Calculated properties

We ran r2SCAN on NaSr4B3N6 (#229) and found that its compression modulus is 79 GPa.
When Cs2KOI (#123) is calculated with MACE-MPA-0 (machine-learned potential), the compression modulus is 19 GPa.